Simulation summary

With PET-OMAD-S (machine-learned potential), we obtain for C54 Al2Ru a volume of the unit cell (Z = 8) of 328.4 Å³.